Formula, Symmetry, System, measured, Theory, Remark, Result
tetragonal Ga4Au5, I4/m, -, -, r2SCAN, -, real part of the dielectric function at 633 nm -12; ε″(633 nm) 21
tetragonal Sn2PtSrSi, I4mm, Sn-119 Mossbauer data, -, r2SCAN, -, isomer shift at Sn nuclei (CaSnO3 or SnO2 standard) 2.11 mm/s; Sn quadrupole splitting -1.47 mm/s; Vzz(Sn) 17.3 ×10²¹ V/m²; ηQ(Sn) 0.39
monoclinic WBaO4, P2_1/c, -, -, r2SCAN, -, shear modulus of elasticity 33 GPa; modulus of elasticity in tension 84 GPa
orthorhombic CuCaO2, Cmmm, -, CuCaO2 (P4/mmm): ordered moment = 0.51 μB (for Cu), HSE06, -, largest magnitude of the magnetisation integrated over one Cu-centred atomic sphere 0.66 Bohr magnetons; largest magnitude of the magnetisation integrated over one O-centred atomic sphere 0.18 Bohr magnetons
trigonal RbK3SeSCO3, P3m1, -, -, r2SCAN, -, net spin moment 0.00 μ_B/atom
tetragonal ZnSc3H6, P4/mmm, -, -, "a learned potential, on a structure that the potential relaxed and DFT didn't", -, "volume after relaxation with a machine-learning interatomic potential instead of DFT 9.27 Å^3/atom; E_f (MLIP energy and geometry, not DFT-relaxed) -0.433 eV per atom; ML-potential decomposition energy (negative if stable, structure relaxed by the potential and not by DFT) 209 meV/atom"
tetragonal Ga2V2Zr, I4/mmm, -, -, r2SCAN, -, CIELAB lightness L* 79; CIE a* 0.00; b* (CIELAB color) 1; C* (CIELAB color) 1
antiperovskite PbLa3C, -, -, -, r2SCAN, -, superconducting pairing gap 0.56 meV; superconducting gap spread 94 %; λL 88 nm; coherence length ξ 95 nm; phonon-enhanced Sommerfeld coefficient 10 mJ/(K² mol of formula units); total density of states at EF (spin up + spin down) 0.49 per eV per atom
YSeF, Cmcm, -, -, r2SCAN, -, electron effective mass m* 2.00 mₑ
cubic Cs2CdFeC6N6, Fm-3m, p-type carriers, -, r²SCAN + SOC, "The holes are so heavy that they may hop rather than move in bands, which the calculation assumes", Seebeck coefficient at 300 K and a carrier concentration of 1e+18 cm⁻³ 752 μV/K; Seebeck coefficient at 300 K and a carrier concentration of 1e+19 cm⁻³ 554 μV/K; Seebeck coefficient at 300 K and a carrier concentration of 1e+20 cm⁻³ 355 μV/K; Seebeck coefficient at 300 K and a carrier concentration of 1e+21 cm⁻³ 159 μV/K
inverse perovskite SnCa3O, -, -, -, r2SCAN, -, mass density 3.79 g cm⁻³; energy relative to competing phases -60 meV/atom; energy of cohesion 4.28 eV per atom
monoclinic SrSnP2O8, C2/c, -, "density = 4.146 g/cm³ (single crystal, 298 K, X-ray density, single-crystal X-ray diffraction)", r2SCAN, -, mass density 4.10 g cm⁻³; energy relative to competing phases -13 meV/atom; energy of cohesion 5.46 eV per atom
GaxIn1−xTaO4 (x = 0.9), P2/c, randomly mixed alloy, -, r2SCAN, -, mean atomic volume 10.8 Å^3/atom
monoclinic Ba5Sb5As2, C2/m, -, -, r²SCAN+rVV10, -, g(EF) 0.39 per eV per atom
triclinic C11H10Cl2CuIN2S2, P-1, -, -, r²SCAN+rVV10, -, formation energy per atom -0.05 eV per atom
monoclinic IrTiP, P2_1/m, -, -, r2SCAN, -, g(EF) 0.35 per eV per atom